Simulation summary

We ran PBEsol+DMFT on MgYCo₄ [F4̄3m, #216] and found that its electronic heat capacity coefficient γ is 77.34 mJ/(mol K²). When Ba₂InZrSe₅ [Cmc2₁, #36] is calculated with r2SCAN+rVV10, the energy above hull is 77 meV/atom, the cohesive energy is 4.65 eV/atom, the states at Fermi level is 0.21 per eV per atom, the unenhanced Sommerfeld coefficient is 4.50 mJ/(mol K²) and the density is 5.62 g/cm³. When Mn₂₃C₆ [Fm3̄m, #225] is calculated with PBEsol+DMFT, the electronic heat capacity coefficient γ is 163.50 mJ/(mol K²). When Sc₂RuCu [P4/mmm, #123] is calculated with r²SCAN, the energy above hull is 0.0 meV/atom, the cohesive energy is 5.05 eV/atom, the states at Fermi level is 0.60 per eV per atom, the unenhanced Sommerfeld coefficient is 5.68 mJ/(mol K²) and the density is 6.32 g/cm³. When SrPtAl2 [Cmcm] is calculated with r²SCAN, the energy above hull is 0.0 meV/atom, the cohesive energy is 4.55 eV/atom, the states at Fermi level is 0.45 per eV per atom, the unenhanced Sommerfeld coefficient is 4.24 mJ/(mol K²), the density is 6.26 g/cm³ and the formation energy with spin-orbit coupling is -0.884 eV/atom. When SrCaCrF₇ [Pnma, #62] is calculated with r2SCAN+U, the isochoric heat capacity (50 K) is 41 J/(mol K), the isochoric heat capacity (100 K) is 105 J/(mol K), the isochoric heat capacity (200 K) is 180 J/(mol K), the isochoric heat capacity (298 K) is 211 J/(mol K), the isochoric heat capacity (600 K) is 239 J/(mol K) and the isochoric heat capacity (1000 K) is 245 J/(mol K). We ran r²SCAN on Sc2WFe3 [P63/mmc] and found that its energy above hull is 102 meV/atom, its cohesive energy is 5.02 eV/atom, its states at Fermi level is 0.86 per eV per atom, its unenhanced Sommerfeld coefficient is 12.18 mJ/(mol K²), its density is 7.97 g/cm³ and its formation energy with spin-orbit coupling is -0.020 eV/atom. When the (110) surface of Co5Si [P4/mmm] (7.3 Å film) is calculated with PBEsol+DMFT, the electronic heat capacity coefficient γ is 117.72 mJ/(mol K²). When TiVS₂ [Pmma, #51] is calculated with r²SCAN, the energy above hull is 81 meV/atom, the cohesive energy is 5.22 eV/atom, the states at Fermi level is 0.36 per eV per atom, the unenhanced Sommerfeld coefficient is 3.40 mJ/(mol K²) and the density is 4.29 g/cm³. We ran PBEsol+DMFT on Ti₃Ge [Cmcm, #63] and found that its electronic heat capacity coefficient γ is 9.368 mJ/(mol K²). We ran r²SCAN on Ta5Nb6Pt [Immm] and found that its energy above hull is 33 meV/atom, its cohesive energy is 7.15 eV/atom, its states at Fermi level is 0.91 per eV per atom, its unenhanced Sommerfeld coefficient is 25.7 mJ/(mol K²), its density is 12.96 g/cm³ and its formation energy with spin-orbit coupling is -0.144 eV/atom. When PdVO4 [I41md] is calculated with r²SCAN, the isochoric heat capacity (50 K) is 10.8 J/(mol K), the isochoric heat capacity (100 K) is 36.6 J/(mol K), the isochoric heat capacity (200 K) is 82.8 J/(mol K), the isochoric heat capacity (298 K) is 109.8 J/(mol K), the isochoric heat capacity (600 K) is 137.4 J/(mol K) and the isochoric heat capacity (1000 K) is 145.2 J/(mol K).